First-principles data

## triclinic BaAgS$_2$O$_8$ in #2
DFT-r2SCAN results
cell volume: 163.7 Å³
number of formula units Z: 1
volume per atom: 13.64 Å³

## Li2CuNiO4 in C2/c
r²SCAN+U results
unit cell volume: 281.0 Å³
number of formula units Z: 4

## orthorhombic PTeCl$_9$ in #46
r²SCAN+rVV10 results
cell volume V (88 atoms): 2431 Å³
volume per atom: 27.63 Å³

## CaMg2S3 in P-3m1
DFT-PBEsol results
unit cell volume: 113.8 Å³
number of atoms in the cell: 6